First-principles data

crystal & symmetry & theory & remark & result \\
\hline
HfNbMn4 & F-43m & r2SCAN & - & formation energy relative to the convex hull 38 meV atom⁻¹; E_coh 4.37 eV atom⁻¹; Fermi-level density of states 0.51 per eV per atom; band-structure Sommerfeld coefficient γ_band 7.20 mJ/(mol K²); volumetric mass density 8.77 g/cm3; formation energy with SOC -0.087 eV atom⁻¹ \\
PrPtSi & I41md, No. 109 & r2SCAN & 4f levels left out & formation energy relative to the convex hull 0.0 meV atom⁻¹; Fermi-level density of states 0.67 per eV per atom; band-structure Sommerfeld coefficient γ_band 4.71 mJ/(mol K²); volumetric mass density 9.30 g/cm3; formation energy with SOC -1.205 eV atom⁻¹ \\
C2Cr2La & I4/mmm, No. 139 & r2SCAN & - & formation energy relative to the convex hull 88 meV atom⁻¹; E_coh 5.35 eV atom⁻¹; Fermi-level density of states 0.41 per eV per atom; band-structure Sommerfeld coefficient γ_band 4.85 mJ/(mol K²); volumetric mass density 6.72 g/cm3 \\
Ga6V2Zr3 & Pmmn, No. 59 & r2SCAN & - & formation energy relative to the convex hull 15 meV atom⁻¹; E_coh 4.52 eV atom⁻¹; Fermi-level density of states 0.40 per eV per atom; band-structure Sommerfeld coefficient γ_band 10.2 mJ/(mol K²); volumetric mass density 7.00 g/cm3 \\
CoCrV6 & Cmmm, No. 65 & r2SCAN & - & formation energy relative to the convex hull 36 meV atom⁻¹; E_coh 4.57 eV atom⁻¹; Fermi-level density of states 0.80 per eV per atom; band-structure Sommerfeld coefficient γ_band 15.20 mJ/(mol K²); volumetric mass density 6.95 g/cm3 \\
BiPd2Sr & Pmmn, No. 59 & r2SCAN+rVV10 & - & formation energy relative to the convex hull 41 meV atom⁻¹; E_coh 3.98 eV atom⁻¹; Fermi-level density of states 0.52 per eV per atom; band-structure Sommerfeld coefficient γ_band 4.96 mJ/(mol K²); volumetric mass density 8.83 g/cm3; formation energy with SOC -0.603 eV atom⁻¹ \\
GaLa2Ni3Si4 & P-4m2, No. 115 & r2SCAN & - & formation energy relative to the convex hull 9 meV atom⁻¹; E_coh 5.08 eV atom⁻¹; Fermi-level density of states 0.38 per eV per atom; band-structure Sommerfeld coefficient γ_band 9.0 mJ/(mol K²); volumetric mass density 6.37 g/cm3 \\
Au2InSr2 & P4/mbm, No. 127 & r2SCAN & - & formation energy relative to the convex hull 42 meV atom⁻¹; E_coh 3.30 eV atom⁻¹; Fermi-level density of states 0.60 per eV per atom; band-structure Sommerfeld coefficient γ_band 7.05 mJ/(mol K²); volumetric mass density 8.16 g/cm3; formation energy with SOC -0.731 eV atom⁻¹ \\
PtTa2Ti & P42/mmc, No. 131 & r2SCAN & - & formation energy relative to the convex hull 8 meV atom⁻¹; E_coh 7.14 eV atom⁻¹; Fermi-level density of states 0.43 per eV per atom; band-structure Sommerfeld coefficient γ_band 4.08 mJ/(mol K²); volumetric mass density 14.97 g/cm3; formation energy with SOC -0.587 eV atom⁻¹ \\
Fe2Nb2Y & I4/mmm, No. 139 & r2SCAN & - & formation energy relative to the convex hull 181 meV atom⁻¹; E_coh 5.11 eV atom⁻¹; Fermi-level density of states 0.55 per eV per atom; band-structure Sommerfeld coefficient γ_band 6.50 mJ/(mol K²); volumetric mass density 7.09 g/cm3 \\
Y2Cu4Zn3Al & P-4m2 & r2SCAN & - & formation energy relative to the convex hull 72 meV atom⁻¹; E_coh 3.49 eV atom⁻¹; Fermi-level density of states 0.52 per eV per atom; band-structure Sommerfeld coefficient γ_band 12.2 mJ/(mol K²); volumetric mass density 6.50 g/cm3 \\
Ba2Pt4In3 & Cmce & r2SCAN & - & formation energy relative to the convex hull 64 meV atom⁻¹; E_coh 4.52 eV atom⁻¹; Fermi-level density of states 0.40 per eV per atom; band-structure Sommerfeld coefficient γ_band 8.46 mJ/(mol K²); volumetric mass density 11.28 g/cm3; formation energy with SOC -0.699 eV atom⁻¹ \\